Simulation summary

Formula; Symmetry; Theory; States at the Fermi level per eV per atom of its element (Ti 3d); States at the Fermi level per eV per atom of its element (Rh 4d); States at the Fermi level per eV per atom of its element (In 5s); States at the Fermi level per eV per atom of its element (In 5p)
orthorhombic InRh4Ti3; Pmma; DFT (r2SCAN); 1.15; 0.56; 0.026; 0.25